Within r2SCAN meta-GGA, rhombohedral Li$_6$NpO$_6$ in R$\bar{3}$m, rhombohedral is found to have a ΔE$_{hull}$ of 0.0 meV atom⁻¹, an energy of cohesion of 4.87 eV atom⁻¹, a mass density of 4.24 g/cm3 and a DFT+SOC formation energy of -2.518 eV atom⁻¹.
Within r2SCAN+U shifted to the HSE06 gap, trigonal Cs$_2$NiIrO$_6$ in P$\bar{3}$m1, trigonal is found to have a calculated energy difference ΔE (absorption onset minus band gap) of 0.08 eV, an energy at which direct absorption first reaches 10 per micrometre of 2.30 eV, a direct-transition absorption coefficient α(589 nm) of 0.00 per μm and a limiting efficiency of a 0.5-micrometre-thick solar cell based on the direct absorption spectrum of 16.6 %.
Within r2SCAN+rVV10, monoclinic CuPSe$_3$ in C2/m, monoclinic is found to have a ΔE$_{hull}$ of 0.0 meV atom⁻¹, an energy of cohesion of 3.29 eV atom⁻¹ and a mass density of 4.91 g/cm3.
1L-ZrNI/1L-HfS$_2$ was studied in r2SCAN+rVV10, where its interlayer adhesion energy equals 14.50 meV Å⁻², its interlayer separation equals 3.561 Å and its interfacial dipole equals -0.09 eV.
Within r2SCAN meta-GGA, a neutral vacancy on the tantalum sublattice in cubic Ba$_2$LuTaO$_6$ (barium lutetium tantalate) in Fm$\bar{3}$m, cubic (under tantalum-rich conditions) is found to have a defect formation energy of 17.77 eV.
Within r2SCAN meta-GGA, rhombohedral MgHgO$_2$ in R$\bar{3}$m, rhombohedral is found to have a band center of the strongest IR absorption of 611 cm-1, an integrated IR intensity (strongest peak) of 951 km/mol, a total IR intensity of 2069 km/mol and a largest ω$_{LO}$ among the polar modes of 744 cm-1.
triclinic C$_{11}$H$_{12}$Cl$_2$N$_2$OS in P$\bar{1}$, triclinic was studied in r2SCAN+rVV10, where its calculated minimum vertical gap between the valence and conduction bands equals 3.28 eV.
triclinic C$_{11}$H$_5$F$_4$NO in P$\bar{1}$, triclinic was studied in r2SCAN+rVV10, where its electron mass 7° off the a-axis equals 2.7 m₀, its effective electron mass at 2° to the c direction equals 7.3 m₀ and its conduction-band effective mass 3° off the ac-plane normal equals 34 m₀.
tetragonal Hf$_2$MoSn in P4/mmm, tetragonal was studied in r2SCAN meta-GGA (remark: metallic, and in good metals electrons carry most of the heat), where its Pugh's ratio B/G equals 2.41, its speed of longitudinal sound waves equals 4.32 km s⁻¹, its transverse acoustic velocity equals 2.23 km s⁻¹, its average acoustic velocity equals 2.50 km s⁻¹, its T$_D$ equals 275 K and its minimum lattice thermal conductivity equals 0.67 W/m·K.
orthorhombic ZrNiRhAu in Pmmm, orthorhombic was studied in r2SCAN meta-GGA, where its bulk modulus K equals 197 GPa.
orthorhombic La$_3$Si in Pnma, orthorhombic was studied in r2SCAN meta-GGA, where its heat of formation equals -0.45 eV atom⁻¹.
Within r2SCAN + spin-orbit coupling, electrons as charge carriers in wolframite-type scandium tantalate in P2/c, monoclinic is found to have a Seebeck coefficient at 600 K and a carrier concentration of 1e+18 cm⁻³ of -831 μV K⁻¹, a Seebeck coefficient at 600 K and a carrier concentration of 1e+19 cm⁻³ of -633 μV K⁻¹, a Seebeck coefficient at 600 K and a carrier concentration of 1e+20 cm⁻³ of -435 μV K⁻¹ and a Seebeck coefficient at 600 K and a carrier concentration of 1e+21 cm⁻³ of -237 μV K⁻¹.
Within DFT (PBEsol), tetragonal GdSnO in P4/nmm, tetragonal is found to have a length of lattice vector a of 3.934 Å and a unit-cell parameter c of 7.848 Å.
Within G0W0 from r2SCAN, tetragonal Na$_2$ZnSnSe$_4$ in I$\bar{4}$2m, tetragonal (start: r²SCAN) is found to have a smallest vertical quasi-particle gap at the G₀W₀ level with an r²SCAN reference of 3.09 eV and a difference between the direct and fundamental band gaps (G0W0 from r2SCAN) of 0.23 eV.
In4GeS3 in I4/mmm (+2% uniaxial strain along [100]) was studied in r2SCAN meta-GGA, where its minimum optical phonon frequency ω$_{min}$ at the Γ point (imaginary modes negative) equals 35.75 cm-1.
triclinic Tl$_2$PbFeBr$_6$ in P$\bar{1}$, triclinic was studied in r2SCAN+U+rVV10, where its conduction-band effective mass 10° off the ac-plane normal equals 1.3 m₀, its effective electron mass at 10° to the c direction equals 1.6 m₀ and its electron mass 7° off the a-axis equals 1.9 m₀.